First-principles data

Cd3Hg4S3Se4 in R3m, no. 160 / MACE-MPA-0 (machine-learned potential) / formation energy: -0.2 eV per atom
La10Ag8ZnCu in I4/mmm / HSE06 hybrid DFT (remark: doubtful: it includes the strain energy of another functional's geometry) / formation energy: -0.3 eV per atom